Calculated properties

When CrVO4-type iron orthovanadate is calculated with r2SCAN+U and HSE06, the static dielectric constant κ is 14.